DFT results

r2SCAN meta-GGA run on PdPtCu₃ intermetallic [#12] finished: electrons per atom (filled shells, Pd 4d) = 9.4, band centre from the Fermi level (filled shells, Pd 4d) = -2.88 eV, electrons per atom (filled shells, Pt 5d) = 9.2, band centre from the Fermi level (filled shells, Pt 5d) = -3.16 eV, electrons per atom (filled shells, Cu 3d) = 9.8, band centre from the Fermi level (filled shells, Cu 3d) = -2.49 eV